{"compound": "trigonal CrMo6V2", "space_group": "P-3m1", "method": "DFT-r2SCAN", "ΔE_hull [meV per atom]": 76, "cohesive energy [eV per atom]": 5.20, "Fermi-level density of states [per eV per atom]": 0.53, "Sommerfeld constant without mass enhancement [mJ/(mol K²)]": 11.34, "crystal density [g cm⁻³]": 9.20}
{"compound": "monoclinic Pd3Sb2Sr2", "space_group": "C2/m", "method": "DFT-r2SCAN", "ΔE_hull [meV per atom]": 121, "cohesive energy [eV per atom]": 3.80, "Fermi-level density of states [per eV per atom]": 0.39, "Sommerfeld constant without mass enhancement [mJ/(mol K²)]": 6.51, "crystal density [g cm⁻³]": 7.27, "E_form (SOC) [eV per atom]": -0.794}
{"compound": "rhombohedral Al2CuZn", "space_group": "R-3m", "method": "DFT-r2SCAN", "ΔE_hull [meV per atom]": 107, "cohesive energy [eV per atom]": 3.19, "Fermi-level density of states [per eV per atom]": 0.26, "Sommerfeld constant without mass enhancement [mJ/(mol K²)]": 2.44, "crystal density [g cm⁻³]": 5.30}
{"compound": "rhombohedral BBa2PPt6", "space_group": "R-3m", "method": "DFT-r2SCAN", "ΔE_hull [meV per atom]": 77, "cohesive energy [eV per atom]": 5.51, "Fermi-level density of states [per eV per atom]": 0.37, "Sommerfeld constant without mass enhancement [mJ/(mol K²)]": 8.6, "crystal density [g cm⁻³]": 12.98, "E_form (SOC) [eV per atom]": -0.693}